First-principles data

LiInMo2O8 (P21/c) | r2SCAN | hull distance 11 meV/atom | cohesive energy 5.28 eV atom⁻¹ | volumetric mass density 4.11 g/cm^3; vs lab value: LiInMo2O8 (phase not stated): density 4.21 g/cm³ (single crystal)
triclinic nitrogen trifluoride (NF₃) (P-1) | BSE on r2SCAN | F K-edge linear dichroism 14.39 Mb | Bethe-Salpeter exciton binding energy E_b of the first F 1s absorption peak 8.3 eV
orthorhombic PtPd₂Ti (Amm2) | r2SCAN | unscreened Drude ħω_p 2.49 eV | lowest plasmon energy ħω_pl 23.24 eV | solar absorptance of an opaque sample 39 % | luminous transmittance of a 10 nm thick film 11 % | hyperbolic window width 0.00 eV | average imaginary part of the interband relative permittivity (800–2500 nm) 33
hexagonal La₅Sb₃ (P6₃/mcm) | r2SCAN (remark: the magnetic order is undecided) | net spin moment 0.2 Bohr magnetons per atom
cubic PdNa₆Cl₈ (Fm-3m) | r2SCAN | hull distance 15 meV/atom | cohesive energy 3.19 eV atom⁻¹ | volumetric mass density 2.53 g/cm^3
Cu2HgSiSe2S2 (C2), electrons | HSE06 + SOC | S at carrier concentration 1e+18 cm⁻³ and T = 300 K -263 uV/K | S at carrier concentration 1e+19 cm⁻³ and T = 300 K -103 uV/K | S at carrier concentration 1e+20 cm⁻³ and T = 300 K -32 uV/K
Hf-Ti-Y-Si-O glass (cation ratio Hf:Ti:Y:Si = 40:31:16:13) | r2SCAN (remark: a learned potential made the glass) | static relative permittivity 18.4
rhombohedral Cd₂HgO₃ (R-3m), Cd vacancy | HSE06 (remark: further charges may be stable) | E(+1/+2) - E_VBM 0.55 eV | E_CBM - E(+1/+2) 0.76 eV | E(-2/+1) - E_VBM 0.76 eV | E_CBM - E(-2/+1) 0.56 eV